At the r²SCAN+rVV10 level, Cs3H2I in P-3m1 shows a unit cell volume (Z = 1) of 232.4 Å³.

At the DFT-r2SCAN level, Al4V7O16 in R-3m shows a unit-cell volume (hexagonal axes) of 823.0 Å³ and a number of atoms in the cell of 81.

At the DFT-HSE06 level, Ca2AgIO6 in Pnnm shows a conventional cell volume (20 atoms) of 282.2 Å³.

At the DFT-r2SCAN level, Y6Ir2O in P21/c shows a unit-cell volume (Z = 2) of 424.3 Å³ and a volume per atom of 23.57 Å³.

At the DFT-r2SCAN level, Cu3InS4 in Pmn21 shows a unit cell volume (Z = 2) of 306.1 Å³ and a volume per atom of 19.13 Å³.

At the DFT-r2SCAN level, BCN in R-3m shows a unit cell volume (hexagonal axes, 18 atoms) of 173.2 Å³.

At the r²SCAN+rVV10 level, Ca2Be(BO3)2 in C2 shows a cell volume of 257.6 Å³ and a number of atoms in the cell of 22.

At the PET-OMAD-S+D3(BJ) (machine-learned potential) level, In6P4SbAs in Cm shows a cell volume V of 633.0 Å³ and a number of formula units Z of 2.

According to DFT-PBEsol, Ta4WN5 in P-6m2 has a volume of the unit cell of 105.1 Å³, a number of atoms in the cell of 10 and a volume per atom of 10.51 Å³.

According to PET-OMat-S (machine-learned potential), TaVP2 in Imm2 has a cell volume (8 atoms) of 117.6 Å³.

At the DFT-r2SCAN level, Ti2TaZn6 in P6/mmm shows a unit-cell volume of 134.4 Å³ and a number of atoms in the cell of 9.

At the DFT-PBEsol level, SrMgCdSi2 in P42/mmc shows a volume of the conventional unit cell of 218.6 Å³, a number of formula units Z of 2 and a volume per atom of 21.86 Å³.

At the SG4 level, Ba3Ti2O7 in Imm2 shows a cell volume V of 336.1 Å³, a number of atoms in the cell of 24 and a volume per atom of 14.00 Å³.

At the rev-vdW-DF2 level, LiSn2As2 in R-3m shows a volume of the unit cell (hexagonal axes, Z = 3) of 358.1 Å³.

At the DFT-r2SCAN level, Ag4Zn5Al in P4/mmm shows a volume of the unit cell (Z = 1) of 155.4 Å³.

According to DFT (LDA), Zr2TiPt in P4/mmm has a volume of the conventional unit cell (Z = 1) of 72.35 Å³ and a volume per atom of 18.09 Å³.

According to DFT-PBEsol, Fe3Sn in P63/mmc has a unit-cell volume (8 atoms) of 105.8 Å³ and a volume per atom of 13.23 Å³.

According to DFT-r2SCAN, ScRh6Ir in Fm-3m has a volume of the conventional unit cell of 453.8 Å³ and a number of atoms in the cell of 32.

According to DFT-r2SCAN, Rb3AuO in Pnma has a unit-cell volume (Z = 4) of 665.6 Å³.

At the r²SCAN+rVV10 level, NaInS2 in R-3m shows a volume of the unit cell (hexagonal axes) of 247.9 Å³ and a number of atoms in the cell of 12.

At the DFT-r2SCAN level, NbTi3Si4 in Pmmm shows a volume of the unit cell (Z = 1) of 118.0 Å³.

According to DFT-r2SCAN, Y5Ru4Pd in P4/mmm has a cell volume V of 198.6 Å³, a number of formula units Z of 1 and a volume per atom of 19.86 Å³.

According to r²SCAN+rVV10, ZnAl2O4 spinel in Fd-3m has a unit cell volume of 524.2 Å³ and a number of atoms in the cell of 56.

At the r²SCAN+U+rVV10 level, Cs2Co3Cl8 in Cmmm shows a conventional cell volume of 611.3 Å³, a number of formula units Z of 2 and a volume per atom of 23.51 Å³.

At the HISS level, YNbGe in P4/nmm shows a cell volume V of 126.3 Å³, a number of formula units Z of 2 and a volume per atom of 21.05 Å³.

According to DFT-r2SCAN, BaLaMg2Ru in P4/mmm has a conventional cell volume of 150.7 Å³ and a number of atoms in the cell of 5.

According to HSEsol, Mg2Cd2TeSe3 in C2 has a volume of the conventional unit cell of 454.1 Å³ and a number of atoms in the cell of 16.

According to DFT-PBEsol, Ti3WAl2C2 in P3m1 has a conventional cell volume (Z = 1) of 106.8 Å³.

At the DFT-PBEsol level, CuAl in P3m1 shows a unit cell volume of 53.88 Å³ and a number of formula units Z of 2.

According to DFT-PBE, Cu3Sb4S8 in Pm has a unit cell volume (15 atoms) of 353.1 Å³.

According to PET-OMAD-S (machine-learned potential), HfNb5Pd4Al6 in Amm2 has a cell volume (Z = 2) of 536.8 Å³.

At the SOGGA11 level, Mg5Hf3 in I4/mmm shows a volume of the conventional unit cell of 368.7 Å³ and a number of atoms in the cell of 16.